compound  symmetry  case  observed  theory  result
Bi2CaO5  P21/c  -  -  DFT (r2SCAN)  n-type DOS effective mass 4.1 mₑ; NC (300 K) 2.1e+20 cm^-3; gap to the next-higher conduction band 0.06 eV; hole eff. mass 2.7 mₑ; valence band DOS mass 5.4 mₑ; Nv at room temperature 3.1e+20 cm^-3
MgMnSb  Pnma  -  -  DFT (r2SCAN)  magnitude of CQ(Mn) 15.3 MHz; maximum manganese nuclear quadrupole resonance (NQR) frequency 4.42 MHz; electric field gradient (EFG) Vzz at antimony nuclei 6.82 ×10²¹ V/m²; Sb quadrupolar asymmetry parameter ηQ 0.37; magnitude of CQ(Sb) 89.6 MHz; maximum antimony nuclear quadrupole resonance (NQR) frequency 26.2 MHz
BiI3  P-31m  -  -  HSE06+SOC  900 K conductivity-to-relaxation-time ratio (undoped) 0.00048 ×10¹⁸ per Ω m s
Cs3SbTe3  R3m  Pb_Sb, 1 in 4  -  r²SCAN+rVV10  substitutional energy 0.46 eV
CClLaN2  P21/m  -  -  r²SCANh  static dielectric constant ε0 13.3
Ag2AlCa5  I4/mcm  -  -  DFT (r2SCAN)  interband imaginary permittivity ε″ at 3 eV 2.6; interband imaginary permittivity ε″ at 5 eV 3.7
Ca2MnO6W  R3  at 300 K  -  r²SCAN+U  lattice heat conductivity 3.8 W/(m·K); monoisotopic lattice thermal conductivity 3.8 W/(m·K); lattice thermal conductivity at a crystallite size of 100 nm 2.8 W/(m·K); thermal diffusivity of the lattice 1.4 mm²/s; CV per unit volume 2.65 MJ/(m³ K); heat-capacity-weighted anharmonic phonon linewidth as a percentage of frequency 3.3
silver(I,III) oxide (AgO)  C2/m  -  AgO (P21/c): density 7.5 g/cm³ (298 K)  DFT (r2SCAN)  mass density 7.72 g/cm³; energy of cohesion 2.99 eV/atom; DOS(EF) 0.203 per eV per atom